[MACE-MPA-0 (machine-learned potential)] Ca₂TaPbO₆ in R3: cell volume (hexagonal axes, 30 atoms) = 438.2 Å³
[GGA-PBEsol] FePt2Ga in P4/mmm: unit cell volume (Z = 1) = 55.90 Å³
[r²SCAN] W6CoPtNi4 in Amm2: conventional cell volume (Z = 2) = 322.5 Å³
[PET-OMAD-S (machine-learned potential)] Pt₃Au₅ in R-3m: cell volume V (hexagonal axes, Z = 3) = 386.9 Å³, volume per atom = 16.12 Å³
[r²SCAN+rVV10] Lu₂Te₅O₁₃ in P-1: unit-cell volume (40 atoms) = 586.0 Å³
[PET-OMAD-S (machine-learned potential)] Na₂Ag₃Cl₅ in C2/m: unit cell volume = 416.5 Å³, number of atoms in the cell = 20
[GGA-PBE] HfCo2Si2 in I4/mmm: cell volume (Z = 2) = 133.5 Å³, volume per atom = 13.35 Å³
[GGA-PBEsol] Al₈Si in I4/mmm: cell volume (18 atoms) = 286.9 Å³
[r²SCAN] 4H-AlN in P63mc: conventional cell volume = 83.36 Å³, number of atoms in the cell = 8
[r²SCAN] V₂AsN in P6₃/mmc: unit cell volume (Z = 2) = 95.60 Å³
[WC] PdAuGaSb in P3m1: cell volume V (Z = 1) = 79.62 Å³
[HSE06+D3] LiSbBr₄ in P2/m: conventional cell volume (Z = 1) = 167.0 Å³, volume per atom = 27.83 Å³
[r²SCAN+rVV10] Cs4Ag2F13 in P4/mmm: unit cell volume = 353.8 Å³, number of formula units Z = 1
[PET-OMat-S (machine-learned potential)] IrRh₂Al₃ in C2/m: unit cell volume = 325.9 Å³, number of formula units Z = 4
[HSE06+D3] Bi₄O₄Se₃ in Cm: volume of the conventional unit cell (22 atoms) = 412.7 Å³
[HSE] Cs₂RbZn₃H₉ in R-3m: volume of the conventional unit cell (hexagonal axes) = 656.9 Å³, number of formula units Z = 3, volume per atom = 14.60 Å³